Simulation summary

## PtCu in Pmmn
PET-OMAD-S (machine-learned potential) results
lowest q = 0 optical phonon frequency ν_opt (minus sign if imaginary): 94.28 cm-1
linear CTE α_avg (300 K): 12.41 ppm/°C
overall Grueneisen parameter (T = 300 K): 2.586
Cp at 300 K: 49.24 J/(mol K)
entropy at 298.15 K: 74.30 J/(mol K)

## Sr2Cu4BiSb3 in P-4m2
r²SCAN results
ΔE_hull: 37 meV/atom
crystal binding energy relative to isolated atoms: 3.38 eV atom⁻¹
DOS at EF: 0.30 per eV per atom
unenhanced Sommerfeld coefficient γ: 7.1 mJ/(mol K²)
ρ: 7.25 g/cm3
formation energy with SOC: -0.456 eV atom⁻¹

## TbCrSi in P4/nmm
r²SCAN, harmonic results
first phonon band gap edge ratio from r2SCAN (upper/lower, 1 when there is no gap): 1.29
vibrational zero-point energy at the r²SCAN level: 34.4 meV/atom
r2SCAN phonon entropy Sph(298 K): 95.1 J/(mol K)

## Ba4Bi3ZnO12 in Im-3m
r²SCAN results
ΔE_hull: 0.0 meV/atom
crystal binding energy relative to isolated atoms: 4.51 eV atom⁻¹
DOS at EF: 0.07 per eV per atom
unenhanced Sommerfeld coefficient γ: 3.2 mJ/(mol K²)
ρ: 7.76 g/cm3
formation energy with SOC: -1.915 eV atom⁻¹